First-principles data

According to DFT (PBEsol), F$_4$MnNi (Cmmm, no. 65) has a conventional cell volume (Z = 2) of 141.2 Å³ and a volume per atom of 11.76 Å³. At the DFT (r2SCAN) level, Ir$_2$Ni$_8$W (P$\bar{1}$, no. 2) shows a conventional cell volume of 127.5 Å³, a number of atoms in the cell of 11 and a volume per atom of 11.59 Å³. At the r²SCAN+rVV10 level, CuIO$_2$Ra$_2$ (R$\bar{3}$m, no. 166) shows a conventional cell volume (hexagonal axes) of 532.1 Å³, a number of atoms in the cell of 18 and a volume per atom of 29.56 Å³. According to DFT (LDA), Al$_2$LaO$_6$Sc (Imm2, no. 44) has a conventional cell volume of 199.2 Å³, a number of atoms in the cell of 20 and a volume per atom of 9.962 Å³. At the r²SCAN+rVV10 level, LiNbO3-type MgO$_3$Sn shows a conventional cell volume (hexagonal axes, Z = 6) of 331.2 Å³. According to r²SCAN+rVV10, L21 InMnNi$_2$ has a conventional cell volume (16 atoms) of 216.2 Å³. According to DFT (r2SCAN), Ga6N5P (P3m1) has a conventional cell volume of 151.6 Å³ and a number of formula units Z of 1. At the SG4 level, rock-salt ZrC (Fm-3m) shows a conventional cell volume (8 atoms) of 101.6 Å³.